DFT results

At the r²SCAN level, MnIrAl in P4/mmm shows a net moment of 0.00 μB/formula unit. At the r²SCAN level, GdRh<sub>3</sub>PdPb in R3m shows a net moment of 6.77 μB/formula unit. According to r²SCAN+rVV10, Ga<sub>2</sub>Se<sub>3</sub> in R3m has a net moment of 0.00 μB/formula unit. According to PBEsol+SOC, D022 VPt<sub>3</sub> in I4/mmm (remark: other calculations of this phase find no net moment) has a net moment of 0.55 μB/formula unit. At the GGA-PBEsol level, Co<sub>2</sub>Cd<sub>2</sub>N in Cmmm (remark: not the ground state) shows a net moment of 0.00 μB/formula unit. At the r²SCAN level, MnRu in Pnma shows a net moment of 0.00 μB/formula unit. At the r²SCAN+U level, BaLaTi<sub>2</sub>O<sub>5</sub> in P4/mmm shows a net moment of 0.00 μB/formula unit. At the GGA-PBEsol level, PtCo<sub>4</sub> in I4/m shows a net moment of 6.96 μB/formula unit. At the r²SCAN level, LiFeS<sub>2</sub> in I-42d shows a net moment of 0.00 μB/formula unit. At the r²SCAN level, Nb6AuBi in Pmma shows a net moment of 0.00 μB/formula unit. At the r²SCAN level, Mn5CdSe in P4/mmm shows a net moment of 0.00 μB/formula unit. According to r²SCAN+rVV10, HgCdS2 in Ibam has a net moment of 0.00 μB/formula unit. According to GGA-PBEsol, BaCrS<sub>2</sub> in P4/nmm (remark: other calculations of this phase find no net moment) has a net moment of 3.94 μB/formula unit. According to r²SCAN+rVV10, K3TiS4 in Pmm2 has a net moment of 0.00 μB/formula unit. At the HSE level, the cobalt manganese nickel boride Co2MnNiB2 in Fmm2 (remark: another spin order may be lower) shows a net moment of 6.99 μB/formula unit. At the DFT-LDA level, Mg3FeF8 in Cmmm (remark: another spin order may be lower) shows a net moment of 4.00 μB/formula unit. At the GGA-PBEsol level, TaRu<sub>7</sub> in P-6m2 shows a net moment of 0.00 μB/formula unit. According to r²SCAN, HfAuIn in P6<sub>3</sub>/mmc has a net moment of 0.00 μB/formula unit. At the rev-vdW-DF2 level, MoSi15F64 in P-43m (remark: the magnetic order is undecided) shows a net moment of 2.00 μB/formula unit. At the r²SCANh level, Ca<sub>4</sub>GeTe<sub>5</sub> in R-3m shows a net moment of 0.00 μB/formula unit. At the r²SCAN+rVV10 level, AgPbBr<sub>3</sub> in R-3 shows a net moment of 0.00 μB/formula unit. At the r²SCAN level, YCo<sub>3</sub>O<sub>6</sub> in C2/m shows a net moment of 0.00 μB/formula unit. According to r²SCAN+rVV10, Bi<sub>2</sub>HgSe<sub>4</sub> in C2/m has a net moment of 0.00 μB/formula unit. At the r²SCAN level, LuPdPb in P6<sub>3</sub>mc shows a net moment of 0.00 μB/formula unit. According to rev-vdW-DF2, La<sub>2</sub>CI<sub>2</sub> in R-3m has a net moment of 0.00 μB/formula unit. According to r²SCAN+rVV10, Bi<sub>2</sub>In<sub>13</sub>Se<sub>21</sub> in P-3 has a net moment of 0.00 μB/formula unit. At the r²SCAN+U level, InVO<sub>3</sub> in P6<sub>3</sub>mc (remark: the magnetic order is undecided) shows a net moment of 2.0 μB/formula unit. At the r²SCAN+rVV10 level, ZnGeTe<sub>2</sub> in P3m1 shows a net moment of 0.00 μB/formula unit. At the r²SCAN+rVV10 level, FeSi in Pm-3m shows a net moment of 0.00 μB/formula unit. At the PBEsol+SOC level, TiCo<sub>2</sub>Pt in P4/mmm shows a net moment of 1.41 μB/formula unit. At the r²SCAN level, Te<sub>4</sub>O<sub>9</sub> in R-3 shows a net moment of 0.00 μB/formula unit. According to r²SCAN+rVV10, Fr<sub>2</sub>IBr<sub>5</sub> in Cm has a net moment of 0.00 μB/formula unit.